Formula & Symmetry & Functional & Remark & Result & experiment \\
\hline
RuBe₂ & P6₃/mmc, No. 194 & r2SCAN & the magnetic order is undecided & largest atom-resolved magnetic moment 0.32 μ_B; saturation magnetisation μ_0M_s 0.13 T; magnitude of the spin polarisation P at the Fermi energy 18 %; FM stabilisation energy against the most favourable competing order 1 meV per magnetic atom & - \\
Ti2TaNb4 & R-3m & r2SCAN & - & largest atom-resolved magnetic moment 0.64 μ_B; saturation magnetisation μ_0M_s 0.14 T; magnitude of the spin polarisation P at the Fermi energy 14 %; FM stabilisation energy against the most favourable competing order 6 meV per magnetic atom & - \\
CuMo3Te6 & P3m1 & r2SCAN+rVV10 & the magnetic order is undecided & largest atom-resolved magnetic moment 0.30 μ_B; saturation magnetisation μ_0M_s 0.02 T; magnitude of the spin polarisation P at the Fermi energy 5 % & - \\
Li₂Fe₃WO₈ & C2, No. 5 & r2SCAN+U & - & largest atom-resolved magnetic moment 3.89 μ_B; saturation magnetisation μ_0M_s 0.00 T; FM stabilisation energy against the most favourable competing order -26 meV per magnetic atom & - \\
NbMn₆Al₆Si₈ & I4mm, No. 107 & r2SCAN & the magnetic order is undecided & largest atom-resolved magnetic moment 1.16 μ_B; saturation magnetisation μ_0M_s 0.05 T; magnitude of the spin polarisation P at the Fermi energy 1 %; FM stabilisation energy against the most favourable competing order -2 meV per magnetic atom & - \\
CuAl₃₁O₄₈ & R3, No. 146 & r2SCAN & the magnetic order is undecided & largest atom-resolved magnetic moment 1.04 μ_B; saturation magnetisation μ_0M_s 0.03 T; FM stabilisation energy against the most favourable competing order 0.0 meV per magnetic atom & - \\
Bi₂IrO₇ & Cmmm, No. 65 & r2SCAN+rVV10 & the magnetic order is undecided & largest atom-resolved magnetic moment 0.47 μ_B; saturation magnetisation μ_0M_s 0.11 T; magnitude of the spin polarisation P at the Fermi energy 4 %; FM stabilisation energy against the most favourable competing order 2 meV per magnetic atom & - \\
Zn3VO5 & I41/a & r2SCAN+U & the magnetic order is undecided & largest atom-resolved magnetic moment 0.76 μ_B; saturation magnetisation μ_0M_s 0.11 T; FM stabilisation energy against the most favourable competing order 0.0 meV per magnetic atom & - \\
Re₃FeB₄ & P6̄m2, No. 187 & r2SCAN & - & largest atom-resolved magnetic moment 2.78 μ_B; FM stabilisation energy against the most favourable competing order -128.9 meV per magnetic atom & - \\
K₂Cu₂(SeO₃)₃ & C2/m, No. 12 & r2SCAN+U & - & largest atom-resolved magnetic moment 0.70 μ_B; saturation magnetisation μ_0M_s 0.00 T; FM stabilisation energy against the most favourable competing order -18 meV per magnetic atom & - \\
Ca₃VO₄ & Pm3̄m, No. 221 & r2SCAN+U & - & largest atom-resolved magnetic moment 2.38 μ_B; saturation magnetisation μ_0M_s 0.00 T; FM stabilisation energy against the most favourable competing order -59 meV per magnetic atom & - \\
GaSnO₂ & P3̄, No. 147 & r2SCAN+rVV10 & - & largest atom-resolved magnetic moment 0.13 μ_B; saturation magnetisation μ_0M_s 0.02 T; magnitude of the spin polarisation P at the Fermi energy 11 % & - \\
GdAuTe₂ & P4̄2₁m, No. 113 & r2SCAN+rVV10 & the magnetic order is undecided & largest atom-resolved magnetic moment 7.02 μ_B; saturation magnetisation μ_0M_s 0.00 T; FM stabilisation energy against the most favourable competing order -1 meV per magnetic atom & - \\
Yb₂MoN₄ & Pnma, No. 62 & r2SCAN & - & largest atom-resolved magnetic moment 0.83 μ_B; saturation magnetisation μ_0M_s 0.17 T; FM stabilisation energy against the most favourable competing order -3 meV per magnetic atom & - \\
LaCr3 & Cmcm & r2SCAN & - & largest atom-resolved magnetic moment 3.16 μ_B; saturation magnetisation μ_0M_s 0.00 T; magnitude of the spin polarisation P at the Fermi energy 0.00 % & - \\
NiAl₂TiO₆ & R3, No. 146 & r2SCAN & the magnetic order is undecided & largest atom-resolved magnetic moment 1.63 μ_B; saturation magnetisation μ_0M_s 0.25 T; FM stabilisation energy against the most favourable competing order 0.0 meV per magnetic atom & - \\
Ni₃Ir₂Cu₂Pb & P4/nmm, No. 129 & r2SCAN & the magnetic order is undecided & largest atom-resolved magnetic moment 0.39 μ_B; saturation magnetisation μ_0M_s 0.00 T; magnitude of the spin polarisation P at the Fermi energy 0.00 %; FM stabilisation energy against the most favourable competing order -1 meV per magnetic atom & - \\
La2AlI3 & P21/c & r2SCAN & the magnetic order is undecided & largest atom-resolved magnetic moment 0.09 μ_B; saturation magnetisation μ_0M_s 0.01 T; magnitude of the spin polarisation P at the Fermi energy 16 %; FM stabilisation energy against the most favourable competing order 0.0 meV per magnetic atom & - \\
Co₆PtCu & Fm3̄m, No. 225 & r2SCAN & - & largest atom-resolved magnetic moment 2.03 μ_B; saturation magnetisation μ_0M_s 1.47 T; magnitude of the spin polarisation P at the Fermi energy 58 %; FM stabilisation energy against the most favourable competing order 158.8 meV per magnetic atom & - \\
YCoGe & Pnma & r2SCAN+rVV10 & - & largest atom-resolved magnetic moment 1.30 μ_B; saturation magnetisation μ_0M_s 0.00 T; magnitude of the spin polarisation P at the Fermi energy 0.00 %; FM stabilisation energy against the most favourable competing order -67 meV per magnetic atom & - \\
CaTh₂Ni₂ & P6̄m2, No. 187 & r2SCAN & - & largest atom-resolved magnetic moment 0.16 μ_B; saturation magnetisation μ_0M_s 0.04 T; magnitude of the spin polarisation P at the Fermi energy 31 %; FM stabilisation energy against the most favourable competing order 38 meV per magnetic atom & - \\
MgMnGe₃O₈ & P6₃mc, No. 186 & r2SCAN+U & - & largest atom-resolved magnetic moment 4.17 μ_B; saturation magnetisation μ_0M_s 0.00 T; FM stabilisation energy against the most favourable competing order -1 meV per magnetic atom & - \\
Na2Ti6O11 & C2/m & r2SCAN & - & largest atom-resolved magnetic moment 0.41 μ_B; saturation magnetisation μ_0M_s 0.00 T; FM stabilisation energy against the most favourable competing order -21 meV per magnetic atom & - \\
V₃Cu₄ & I4/mmm, No. 139 & r2SCAN & - & largest atom-resolved magnetic moment 1.33 μ_B; saturation magnetisation μ_0M_s 0.00 T; magnitude of the spin polarisation P at the Fermi energy 0.00 %; FM stabilisation energy against the most favourable competing order -51 meV per magnetic atom & - \\
beta-MnS & F-43m & r2SCAN+rVV10 & - & largest atom-resolved magnetic moment 4.09 μ_B; saturation magnetisation μ_0M_s 0.00 T; FM stabilisation energy against the most favourable competing order -210 meV per magnetic atom & ordered moment 5 μB (β, for Mn, 4.7 K) \\
CuMgFeO₃ & C2/m, No. 12 & r2SCAN+U & - & largest atom-resolved magnetic moment 3.84 μ_B; saturation magnetisation μ_0M_s 0.00 T; FM stabilisation energy against the most favourable competing order -95 meV per magnetic atom & - \\
LuCoGe & Pnma, No. 62 & r2SCAN & - & largest atom-resolved magnetic moment 1.12 μ_B; saturation magnetisation μ_0M_s 0.00 T; magnitude of the spin polarisation P at the Fermi energy 0.00 %; FM stabilisation energy against the most favourable competing order -58 meV per magnetic atom & - \\
Ba4CoS5 & Pnma & r2SCAN & - & largest atom-resolved magnetic moment 2.35 μ_B; saturation magnetisation μ_0M_s 0.00 T; FM stabilisation energy against the most favourable competing order -24 meV per magnetic atom & - \\
BaGdO₃ & R3̄c, No. 167 & r2SCAN & - & largest atom-resolved magnetic moment 6.64 μ_B; saturation magnetisation μ_0M_s 0.84 T; magnitude of the spin polarisation P at the Fermi energy 100 %; FM stabilisation energy against the most favourable competing order 64 meV per magnetic atom & - \\
DyTi₂Ga₄ & I4/mmm, No. 139 & r2SCAN & 4f moments left out & largest atom-resolved magnetic moment 0.76 μ_B; saturation magnetisation μ_0M_s 0.00 T; magnitude of the spin polarisation P at the Fermi energy 0.00 %; FM stabilisation energy against the most favourable competing order -13 meV per magnetic atom & - \\
CrNiSb₂ & P3̄m1, No. 164 & r2SCAN & - & largest atom-resolved magnetic moment 3.46 μ_B; saturation magnetisation μ_0M_s 0.00 T; magnitude of the spin polarisation P at the Fermi energy 0.00 %; FM stabilisation energy against the most favourable competing order -22 meV per magnetic atom & - \\
Sr₂MnO₄ & I4/mmm, No. 139 & r2SCAN & - & largest atom-resolved magnetic moment 2.43 μ_B; saturation magnetisation μ_0M_s 0.00 T; FM stabilisation energy against the most favourable competing order -70 meV per magnetic atom & ordered moment 2.42 μB (K2NiF4 type, for Mn, along c, neutron diffraction) \\